When FePt6In (P4/mmm, No. 123) is calculated with DFT-r2SCAN, the computed band gap with spin-orbit coupling is 0.00 eV.
We ran DFT-HSE06 on Li18CaMg2Hf6Zr6N24 (C2/m) and found that its computed band gap with spin-orbit coupling is 2.48 eV.
We ran DFT-r2SCAN on CaTaRu2 (P4/mmm, No. 123) and found that its computed band gap with spin-orbit coupling is 0.00 eV.
We ran DFT-r2SCAN on TaNb2Sn (Ama2, No. 40) and found that its computed band gap with spin-orbit coupling is 0.00 eV.
We ran DFT-r2SCAN on Zr3Te (P2_1/m, No. 11) and found that its computed band gap with spin-orbit coupling is 0.00 eV.
We ran DFT-r2SCAN on Mg2HfRh4Ga (P4/mmm, No. 123) and found that its computed band gap with spin-orbit coupling is 0.00 eV.
We ran DFT-HSE06 on CuNbTe2 (P2_1/m, No. 11) and found that its computed band gap with spin-orbit coupling is 0.00 eV.
When Ba6AuIn2 (P2_1/c, No. 14) is calculated with DFT-r2SCAN, the computed band gap with spin-orbit coupling is 0.00 eV.
We ran DFT-r2SCAN on PdAu4Zn (C2/m) and found that its computed band gap with spin-orbit coupling is 0.00 eV.
When RbNaTlSe2 (C2/m) is calculated with DFT-HSE06, the computed band gap with spin-orbit coupling is 0.00 eV.
When ZrPTe (P4/nmm, No. 129) is calculated with DFT-HSE06, the computed band gap with spin-orbit coupling is 0.00 eV.